Simulation summary

Within r2SCAN+rVV10, Ce2BiSbTe2 [#115] is found to have a total DOS at the Fermi energy calculated with SOC of 0.35 per eV per atom.
Au2S [#63] was studied in r2SCAN shifted to the HSE06 gap, where its calculated excess of the optical onset over the energy gap equals 0.18 eV, its direct absorption edge (α = 10 μm⁻¹) equals 2.20 eV, its direct absorption coefficient at 589 nm equals 9.0 per μm and its limiting efficiency of a 0.5-micrometre-thick solar cell based on the direct absorption spectrum equals 25.6 %.